First-principles data

According to DFT (r2SCAN), Mg2Zn2In [P4/mbm] has an energy above hull of 78 meV/atom, a cohesive energy of 1.83 eV/atom, a states at Fermi level of 0.32 per eV per atom, an unenhanced Sommerfeld coefficient of 3.80 mJ/(mol K²) and a density of 5.01 g/cm³. At the PET-OMAD-S (machine-learned potential) level, CaS2 [I4/mcm] shows an entropy at 298.15 K of 83.40 J/(mol K). According to DFT (r2SCAN), YRu2Ge3 [Cmcm] has an energy above hull of 103 meV/atom, a cohesive energy of 5.25 eV/atom, a states at Fermi level of 0.34 per eV per atom, an unenhanced Sommerfeld coefficient of 4.80 mJ/(mol K²) and a density of 7.97 g/cm³. According to PBEsol+DMFT, Ta2WVS8 [Pmm2] has an electronic heat capacity coefficient γ of 29.51 mJ/(mol K²).